Simulation summary

- gallium nitride, As-C pair (As_N–C_Ga): r2SCAN (remark: As_N–C_Ga(+5) may not be converged; As_N–C_Ga can rearrange into a lower defect) metastable charge-state transition level (+5/+4) referenced to the VBM -0.11 eV
- HZO in Pc, La-La pair (La_Hf–La_Zr), compositionally ordered alloy: HSE06 metastable charge-state transition level (0/-1) referenced to the VBM 1.45 eV, metastable charge-state transition level (0/-1) under the CBM 4.13 eV, metastable charge-state transition level (-1/-2) referenced to the VBM 0.86 eV, metastable charge-state transition level (-1/-2) under the CBM 4.72 eV
- sinoite (disilicon dinitride oxide), vacant O site (Va_O): r2SCAN metastable charge-state transition level (+2/+1) referenced to the VBM 0.87 eV, metastable charge-state transition level (+1/0) referenced to the VBM 0.43 eV
- sapphire (alumina), O-O pair (Oᵢ–Oᵢ): r2SCAN (remark: O_i–O_i(-4) may not be converged) metastable charge-state transition level (-3/-4) referenced to the VBM 3.42 eV
- alpha-SnO in P4/nmm, Ga on Sn's site next to Ga on Sn's site: r2SCAN metastable charge-state transition level (+2/+1) referenced to the VBM 0.31 eV, metastable charge-state transition level (-1/-2) referenced to the VBM 0.30 eV
- boron nitride in F4̄3m, C-vacancy pair (C_B–Va_N): HSE06 (remark: C_B–v_N(-2) can rearrange into a lower defect; the host may rearrange around C_B–v_N(-2); C_B–v_N can rearrange into a lower defect) metastable charge-state transition level (-1/-2) referenced to the VBM 4.81 eV, metastable charge-state transition level (-1/-2) under the CBM 0.98 eV
- gallium arsenide, S-Sn pair (S_As–Sn_Ga): HSE06 metastable charge-state transition level (+2/+1) referenced to the VBM 0.91 eV, metastable charge-state transition level (+2/+1) under the CBM 0.44 eV, metastable charge-state transition level (+1/0) referenced to the VBM 0.84 eV, metastable charge-state transition level (+1/0) under the CBM 0.51 eV
- anatase titanium dioxide in I4₁/amd, N-vacancy pair (N_O–Va_O): HSE06 (remark: N_O–v_O(+7) may not be converged; a level of N_O–v_O may be missing) metastable charge-state transition level (+7/+6) referenced to the VBM 2.16 eV, metastable charge-state transition level (+7/+6) under the CBM 1.49 eV
- bixbyite yttrium oxide, F-Hf pair (F_O–Hf_Y): HSE06 metastable charge-state transition level (+2/+1) referenced to the VBM 4.69 eV, metastable charge-state transition level (+2/+1) under the CBM 0.97 eV, metastable charge-state transition level (+1/0) referenced to the VBM 4.62 eV, metastable charge-state transition level (+1/0) under the CBM 1.04 eV
- gallium phosphide, vacancy-H pair (Va_P–Hᵢ): r2SCAN (remark: v_P–H_i can rearrange into a lower defect) metastable charge-state transition level (+2/+1) referenced to the VBM 0.73 eV, metastable charge-state transition level (+1/0) referenced to the VBM 0.37 eV
- hexagonal La2O3 in P-3m1, Si on La's site next to a vacancy of La: r2SCAN (remark: the host may rearrange around Si_La–v_La(0); Si_La–v_La can rearrange into a lower defect) metastable charge-state transition level (0/-1) referenced to the VBM 0.60 eV
- HfSiO4 in I41/amd, Al on Si's site next to F on O's site: r2SCAN metastable charge-state transition level (0/-1) referenced to the VBM 6.08 eV
- monoclinic gallium oxide, Ca-vacancy pair (Ca_Ga–Va_Ga): HSE06 (remark: Ca_Ga–v_Ga(-3) may not be converged; Ca_Ga–v_Ga can rearrange into a lower defect) metastable charge-state transition level (-2/-3) referenced to the VBM 2.42 eV, metastable charge-state transition level (-2/-3) under the CBM 1.77 eV
- IGZO in P2/m, Si-vacancy pair (Si_Ga–Va_O), compositionally ordered alloy: HSE06 metastable charge-state transition level (+3/+2) referenced to the VBM 2.68 eV, metastable charge-state transition level (+3/+2) under the CBM 0.30 eV, metastable charge-state transition level (+2/+1) referenced to the VBM 1.82 eV, metastable charge-state transition level (+2/+1) under the CBM 1.16 eV
- β-Si3N4 in P63/m, Ge on Si's site next to O on N's site: HSE06 metastable charge-state transition level (+1/0) referenced to the VBM 3.28 eV, metastable charge-state transition level (+1/0) under the CBM 2.50 eV, metastable charge-state transition level (0/-1) referenced to the VBM 2.67 eV, metastable charge-state transition level (0/-1) under the CBM 3.11 eV
- alpha-quartz silica in P3₂21, oxygen–silicon divacancy (Va_O–Va_Si): r2SCAN (remark: v_O–v_Si(-4) may not be converged) metastable charge-state transition level (-3/-4) referenced to the VBM 6.77 eV
- monoclinic hafnium oxide, Nb-S pair (Nb_Hf–S_O): HSE06 (remark: a level of Nb_Hf–S_O may be missing) metastable charge-state transition level (+3/+2) referenced to the VBM 2.24 eV, metastable charge-state transition level (+3/+2) under the CBM 3.45 eV, metastable charge-state transition level (+2/+1) referenced to the VBM 1.28 eV, metastable charge-state transition level (+2/+1) under the CBM 4.40 eV
- 4H-SiC in P63mc, C on Si's site next to interstitial O: HSE06 (remark: C_Si–O_i(+3) can rearrange into a lower defect; the host may rearrange around C_Si–O_i(+3); C_Si–O_i can rearrange into a lower defect) metastable charge-state transition level (+3/+2) referenced to the VBM 0.17 eV, metastable charge-state transition level (+3/+2) under the CBM 2.97 eV
- monoclinic zirconia in P2₁/c, Ge-Si pair (Ge_Zr–Si_Zr): r2SCAN (remark: a level of Ge_Zr–Si_Zr may be missing) metastable charge-state transition level (0/-1) referenced to the VBM 3.31 eV, metastable charge-state transition level (-1/-2) referenced to the VBM 2.69 eV
- CaF2 in Fm-3m, vacancy of Ca next to interstitial H: r2SCAN metastable charge-state transition level (-1/-2) referenced to the VBM 7.06 eV
- zinc blende GeSi in F4̄3m, P-H pair (P_Si–Hᵢ), compositionally ordered alloy: HSE06 metastable charge-state transition level (+1/0) referenced to the VBM 0.00 eV, metastable charge-state transition level (+1/0) under the CBM 1.09 eV
- cadmium telluride, Ga-Ga pair (Ga_Cd–Ga_Cd): r2SCAN metastable charge-state transition level (+2/+1) referenced to the VBM 1.01 eV, metastable charge-state transition level (+1/0) referenced to the VBM 1.11 eV
- ZrSiO4 in I41/amd, N on O's site next to Y on Zr's site: r2SCAN (remark: the host may rearrange around N_O–Y_Zr(+1)) metastable charge-state transition level (+2/+1) referenced to the VBM 0.15 eV
- wurtzite BeO in P63mc, B on Be's site: HSE06 metastable charge-state transition level (+1/0) referenced to the VBM 8.10 eV, metastable charge-state transition level (+1/0) under the CBM 1.48 eV, metastable charge-state transition level (0/-1) referenced to the VBM 6.73 eV, metastable charge-state transition level (0/-1) under the CBM 2.84 eV, metastable charge-state transition level (-1/-2) referenced to the VBM 8.83 eV, metastable charge-state transition level (-1/-2) under the CBM 0.75 eV